First-principles data

## Ba3CaPu2O9 [P-3m1, No. 164]
r2SCAN meta-GGA results
distance to the next valence band of its spin: 0.01 eV

## Rb2WBr6 [C2/m, No. 12]
r2SCAN+U+rVV10 results
distance to the next valence band of its spin: 0.10 eV

## FeN [Pmmn, No. 59]
r2SCAN meta-GGA results
distance to the next valence band of its spin: 0.17 eV

## Cu5Mn2O2(PO4)4 [C2, No. 5]
r2SCAN+U results
distance to the next valence band of its spin: 0.00 eV